Simulation summary

| Formula | Space group | System | Theory | Remark | Theoretical E_gap [eV] | experiment |
|---|---|---|---|---|---|---|
| RbCe2CuS4 | Cmcm | - | HSE06 | - | 2.02 | - |
| Cs2NbBr4F2 | C2/m | - | HSE06 | - | 2.58 | - |
| Rb2KCrI6 | R-3 | - | HSE06 | - | 2.03 | - |
| NaBiCoCl6 | P-31c | - | HSE06 | - | 4.09 | - |
| C7H14Cl2N6OS2 | P-1 | - | HSE06 | - | 3.97 | - |
| Ge2MgSSe2 | P-3m1 | - | HSE06 | - | 0.86 | - |
| TiNi4Al3 | P4/mmm | - | r²SCAN | - | 0.00 | - |
| Sr2B5O9(OH)·H2O | P1 | - | r²SCAN | - | 5.75 | - |
| Fe4Co3Ir | P4/mmm | - | HSE06 | - | 0.00 | - |
| Be2GeSiN4 | Pc | - | r²SCAN | - | 5.21 | - |
| Mg2HfGa5(100) | I4/mmm | 4.0 Å thick film | HSE06 | - | 0.00 | - |
| Co2GeSi | Pmma | - | GGA-PBEsol | - | 0.00 | - |
| Ag2CuTaTe4 | P-42m | at 3 GPa | LDA | - | 0.86 | - |
| VPt3 | Pm-3m | under uniaxial strain of +3% in the [001] direction, other dimensions fixed | HISS | - | 0.00 | - |
| Cs2LiCo(CN)6 | Fm-3m | - | HSE06 | - | 6.77 | - |
| rhombohedral BaTiO3 | - | (10-10) in-plane biaxial strain of +3%, no out-of-plane cell relaxation | r²SCAN | - | 3.03 | BaTiO3 (P4mm): band gap 3.3 eV (n-type) |
| Ca3PtP2 | Pnma | - | HSE06 | - | 0.43 | - |
| TmAgPb | P-62m | - | r²SCAN | 4f levels left out | 0.00 | - |
| Sc8Rh | I4/mmm | - | r²SCAN | - | 0.00 | - |
| PbNi2Sn2O7 | I4/mmm | keeping the BaNi2Sn2O7 lattice | HSE06 | - | 2.82 | - |
| Ti2TaSn | Cmcm | - | HSE06 | - | 0.00 | - |
| GaGeSe3 | P-31m | - | HSE06 | - | 1.30 | - |
| CdInPSe | R3m | uniaxial [0001] strain of -3% | HSE06 | - | 1.25 | - |
| MgAgCl3 | R-3 | (11-20) surface, 9.7 Å film | SOGGA | - | 2.75 | - |